DFT results

| Formula | Symmetry | Functional | Result |
|---|---|---|---|
| NiCuAl2 | Cmmm | SevenNet-l3i5 (machine-learned potential) | cell volume V (24 atoms) 353.6 Å³ |
| C8H4N2 | Pmn21 | r2SCAN+rVV10 | unit cell volume (Z = 2) 318.4 Å³ |
| YTaO4 | I41/amd | PBEsol | conventional cell volume 347.1 Å³; number of atoms in the cell 24 |
| Ge3SSe3Te2 | P3m1 | rev-vdW-DF2 | cell volume (9 atoms) 213.7 Å³ |